First-principles data

When Ni1 O12 P3 V2 (P1̄) is calculated with hybrid DFT (HSE06), the sizes of the largest moments within atomic spheres (Ni) is 1.78 μB and the sizes of the largest moments within atomic spheres (V) is 1.50 μB.